compound	space group	theory	result
La6CoSn2S14	P3	r2SCAN	electrons per atom (filled shells, La 5d) 1.7; electrons per atom (filled shells, La 4f) 0.2; band centre from the valence band top (filled shells, La 4f) -1.52 eV; electrons per atom (filled shells, Co 3d) 7.4; band centre from the valence band top (filled shells, Co 3d) -2.33 eV; electrons per atom (filled shells, Sn 5s) 1.1
Hf2RhGa2	C2/m	r2SCAN	electrons per atom (filled shells, Hf 5d) 2.9; band centre from the Fermi level (filled shells, Hf 5d) -2.26 eV; electrons per atom (filled shells, Rh 4d) 8.3; band centre from the Fermi level (filled shells, Rh 4d) -3.05 eV; electrons per atom (filled shells, Ga 4s) 1.1; band centre from the Fermi level (filled shells, Ga 4s) -7.07 eV
MnRhIr6	P4/mmm	r2SCAN	electrons per atom (filled shells, Mn 3d) 5.6; band centre from the Fermi level (filled shells, Mn 3d) -3.09 eV; electrons per atom (filled shells, Rh 4d) 8.1; band centre from the Fermi level (filled shells, Rh 4d) -3.68 eV; electrons per atom (filled shells, Ir 5d) 7.9; band centre from the Fermi level (filled shells, Ir 5d) -3.76 eV
Mg30ZnNbO32	P4/mmm	r2SCAN	electrons per atom (filled shells, Zn 3d) 9.9; band centre from the valence band top (filled shells, Zn 3d) -7.91 eV; electrons per atom (filled shells, Nb 4d) 3.9; band centre from the valence band top (filled shells, Nb 4d) -2.25 eV; electrons per atom (filled shells, O 2p) 5.5; band centre from the valence band top (filled shells, O 2p) -5.90 eV
Hf2Ni3Ga5	Cmc2_1	r2SCAN	electrons per atom (filled shells, Ga 4p) 2.3; band centre from the Fermi level (filled shells, Ga 4p) -3.71 eV
YAg6Al6	Immm	r2SCAN	electrons per atom (filled shells, Y 4d) 2.3; band centre from the Fermi level (filled shells, Y 4d) -2.08 eV; electrons per atom (filled shells, Ag 4d) 9.7; band centre from the Fermi level (filled shells, Ag 4d) -5.69 eV; electrons per atom (filled shells, Al 3p) 2.4; band centre from the Fermi level (filled shells, Al 3p) -3.55 eV
LaNbSn	P4/nmm	r2SCAN	electrons per atom (filled shells, La 5d) 2.2; band centre from the Fermi level (filled shells, La 5d) -1.49 eV; electrons per atom (filled shells, La 4f) 0.1; band centre from the Fermi level (filled shells, La 4f) -1.08 eV; electrons per atom (filled shells, Nb 4d) 4.2; band centre from the Fermi level (filled shells, Nb 4d) -1.38 eV
MoIr3	Pmmn	r2SCAN	electrons per atom (filled shells, Mo 4d) 5.2; band centre from the Fermi level (filled shells, Mo 4d) -3.67 eV; electrons per atom (filled shells, Ir 5d) 7.8; band centre from the Fermi level (filled shells, Ir 5d) -4.03 eV
Ba2NpHfO6	C2/m	r2SCAN+U	electrons per atom (filled shells, Ba 5p) 5.9; band centre from the valence band top (filled shells, Ba 5p) -12.23 eV; electrons per atom (filled shells, Np 6d) 1.5; band centre from the valence band top (filled shells, Np 6d) -3.85 eV; electrons per atom (filled shells, Np 5f) 3.8; band centre from the valence band top (filled shells, Np 5f) -0.90 eV
C3H5F5N2Ti	P-1	r2SCAN+rVV10	electrons per atom (filled shells, Ti 3d) 1.7; band centre from the valence band top (filled shells, Ti 3d) -5.05 eV; electrons per atom (filled shells, C 2p) 2.7; band centre from the valence band top (filled shells, C 2p) -4.90 eV; electrons per atom (filled shells, N 2p) 3.6; band centre from the valence band top (filled shells, N 2p) -6.26 eV
TaCrPt6	P4/mmm	r2SCAN	electrons per atom (filled shells, Ta 5d) 3.8; band centre from the Fermi level (filled shells, Ta 5d) -4.18 eV; electrons per atom (filled shells, Cr 3d) 4.9; band centre from the Fermi level (filled shells, Cr 3d) -1.72 eV; electrons per atom (filled shells, Pt 5d) 8.9; band centre from the Fermi level (filled shells, Pt 5d) -3.81 eV
C8H4Cl12CuN6	P-1	r2SCAN+rVV10	electrons per atom (filled shells, H 1s) 0.5; band centre from the valence band top (filled shells, H 1s) -8.37 eV; electrons per atom (filled shells, Cl 3p) 5.0; band centre from the valence band top (filled shells, Cl 3p) -3.85 eV
Nb14ZnSn	P4/mmm	r2SCAN	electrons per atom (filled shells, Sn 5p) 2.8; band centre from the Fermi level (filled shells, Sn 5p) -3.37 eV
Na3Mg2MoO6	C2/m	r2SCAN+U	electrons per atom (filled shells, Mo 4d) 3.5; band centre from the valence band top (filled shells, Mo 4d) -4.77 eV; electrons per atom (filled shells, O 2p) 5.2; band centre from the valence band top (filled shells, O 2p) -3.26 eV
CuBr2	C2/m	r2SCAN+U+rVV10	electrons per atom (filled shells, Cu 3d) 9.5; band centre from the valence band top (filled shells, Cu 3d) -3.44 eV; electrons per atom (filled shells, Br 4p) 5.4; band centre from the valence band top (filled shells, Br 4p) -2.22 eV
Y6CoIn2	Imm2	r2SCAN	electrons per atom (filled shells, Y 4d) 2.0; band centre from the Fermi level (filled shells, Y 4d) -1.28 eV; electrons per atom (filled shells, Co 3d) 7.9; band centre from the Fermi level (filled shells, Co 3d) -1.73 eV; electrons per atom (filled shells, In 5s) 1.2; band centre from the Fermi level (filled shells, In 5s) -5.61 eV